First-principles data

- triclinic Na2Cu2Si4O11 [P-1], (0 0 1) surface, outermost layer O, subsurface Cu: DFT-r2SCAN Δz of surface O (positive away from the slab center) 0.15 Å
- FeB-type YPt, (2 1 0) surface, outermost layer Pt, subsurface Y: DFT-r2SCAN Δz of surface Pt (positive away from the slab center) -0.18 Å
- rock-salt yttrium antimonide, (1 1 0) surface, outermost layer YSb, subsurface YSb: r2SCAN+rVV10 Δz of surface Y (positive away from the slab center) -0.21 Å, Δz of surface Sb (positive away from the slab center) 0.17 Å
- FeCo6Al5 [Cmmm], (001) surface, ending in half a plane of Al over 3 Co: DFT-r2SCAN Δz of surface Al (positive away from the slab center) -0.13 Å
- orthorhombic molybdenum digermanide [Pnma], (0 0 1) surface, outermost layer Ge, subsurface Ge and Mo: DFT-r2SCAN Δz of surface Ge (positive away from the slab center) -0.26 Å
- rhombohedral ordered Ga0.5Al1.5O3 [R-3], (10-11) surface, outermost layer AlO, subsurface O and AlO: DFT-r2SCAN Δz of surface Al (positive away from the slab center) -0.39 Å, Δz of surface O (positive away from the slab center) -0.08 Å
- hexagonal elemental mercury [P6/mmm], (10-10) surface, outermost layer Hg, subsurface Hg: DFT-r2SCAN Δz of surface Hg (positive away from the slab center) -0.02 Å
- orthorhombic Ca3MgTe4 [Cmmm], (2 0 1) surface, outermost layer Te, subsurface Ca3MgTe2: r2SCAN+rVV10 Δz of surface Te (positive away from the slab center) -0.01 Å
- tetragonal PrSbTe [P4/nmm], (1 0 0) surface, outermost layer PrSbTe, subsurface PrSbTe: r2SCAN+rVV10 Δz of surface Pr (positive away from the slab center) -0.28 Å, Δz of surface Sb (positive away from the slab center) 0.02 Å, Δz of surface Te (positive away from the slab center) 0.25 Å
- cubic Ce3Ga [Pm-3m], (1 1 1) surface, outermost layer Ce3Ga, subsurface Ce3Ga: DFT-r2SCAN Δz of surface Ga (positive away from the slab center) -0.17 Å, Δz of surface Ce (positive away from the slab center) 0.01 Å
- monoclinic BaCaCoN2 [C2/m], (1 0 0) surface, outermost layer N, subsurface Ba: DFT-r2SCAN (remark: The ionisation energy lies outside the usual range, so it may be wrong) Δz of surface N (positive away from the slab center) -1.08 Å
- ZrP2O7 [Pa-3], (100) surface, ending in O over P: DFT-r2SCAN Δz of surface O (positive away from the slab center) -0.25 Å
- orthorhombic ZrCrP [Pnma], (1 0 0) surface, outermost layer Zr, subsurface Cr: DFT-r2SCAN Δz of surface Zr (positive away from the slab center) -0.23 Å
- CrTi3S6 [R-3], (0001) surface, ending in half a plane of Cr over 3 S: DFT-r2SCAN Δz of surface Cr (positive away from the slab center) -0.24 Å
- orthorhombic MgNi2O3 [Immm], (1 0 1) surface, outermost layer NiO, subsurface MgO: r2SCAN+U Δz of surface Ni (positive away from the slab center) -0.08 Å, Δz of surface O (positive away from the slab center) -0.03 Å
- monoclinic DyMoO4Cl [C2/m], (0 0 1) surface, outermost layer Cl, subsurface Dy, 2 O, O and Mo: DFT-r2SCAN Δz of surface Cl (positive away from the slab center) -0.49 Å
- monoclinic Zr4CuSi4 [C2/m], (0 0 1) surface, outermost layer a half layer of Cu, subsurface ZrSi: DFT-r2SCAN Δz of surface Cu (positive away from the slab center) -0.44 Å
- tetragonal CoGa5 [I4/mcm], (0 0 1) surface, outermost layer a half layer of Ga, subsurface 2 Ga: DFT-r2SCAN Δz of surface Ga (positive away from the slab center) -0.21 Å
- MgHg3Te4 [Pmn21], (110) surface, ending in HgTe over HgTe, HgTe and MgTe: r2SCAN+rVV10 Δz of surface Te (positive away from the slab center) 0.14 Å, Δz of surface Hg (positive away from the slab center) -0.70 Å
- YSc5In6 [Immm], (123) surface, ending in YSc5In6 over YSc5In6: DFT-r2SCAN Δz of surface In (positive away from the slab center) 0.06 Å, Δz of surface Sc (positive away from the slab center) -0.06 Å, Δz of surface Y (positive away from the slab center) 0.14 Å
- MgCr6P4 [P-6m2], (11-20) surface, ending in P over 2 Cr: DFT-r2SCAN Δz of surface P (positive away from the slab center) 0.03 Å
- orthorhombic YAlGeO5 [Pbam], (1 0 0) surface, outermost layer a half layer of Al2O2, subsurface 2 O: DFT-r2SCAN Δz of surface Al (positive away from the slab center) -0.67 Å, Δz of surface O (positive away from the slab center) -0.09 Å
- cubic Tb3Cu3Sb4 [I-43d], (1 1 0) surface, outermost layer a half layer of TbCu, subsurface Sb: DFT-r2SCAN Δz of surface Tb (positive away from the slab center) -0.38 Å, Δz of surface Cu (positive away from the slab center) -0.27 Å
- orthorhombic BaSr2Ga4 [Immm], (0 1 3) surface, outermost layer a half layer of Ba, subsurface Ga: DFT-r2SCAN Δz of surface Ba (positive away from the slab center) -0.07 Å
- RbNaS [P4/nmm], (100) surface, ending in RbNaS over RbNaS: r2SCAN+rVV10 Δz of surface Rb (positive away from the slab center) -0.05 Å, Δz of surface Na (positive away from the slab center) 0.07 Å, Δz of surface S (positive away from the slab center) -0.21 Å
- Sr2ZnTeO6 [C2/m], (110) surface, ending in half a plane of Zn over O: DFT-r2SCAN Δz of surface Zn (positive away from the slab center) -0.68 Å
- ErMgPd [P-62m], (10-10) surface, ending in Er over Pd: DFT-r2SCAN Δz of surface Er (positive away from the slab center) -0.20 Å
- Y2CuZn2 [C2/m], (010) surface, ending in Y2CuZn2 over Y2CuZn2: DFT-r2SCAN Δz of surface Y (positive away from the slab center) -0.13 Å, Δz of surface Cu (positive away from the slab center) -0.12 Å, Δz of surface Zn (positive away from the slab center) -0.02 Å
- rhombohedral Rb2PbCr2O8 [R-3m], (11-20) surface, outermost layer 2 O, subsurface Rb2PbCr2O4: DFT-r2SCAN Δz of surface O (positive away from the slab center) 0.06 Å
- Zr4NiP [P4/mcc], (100) surface, ending in half a plane of P over Zr: DFT-r2SCAN Δz of surface P (positive away from the slab center) -0.32 Å
- monoclinic SmCuS2 [P21/c], (1 0 2) surface, outermost layer Cu, subsurface Sm: DFT-r2SCAN Δz of surface Cu (positive away from the slab center) -0.90 Å
- tetragonal Ni8Ge [I4/mmm], (1 0 0) surface, outermost layer a half layer of Ni2Ge, subsurface 3 Ni: DFT-r2SCAN Δz of surface Ge (positive away from the slab center) -0.09 Å, Δz of surface Ni (positive away from the slab center) -0.14 Å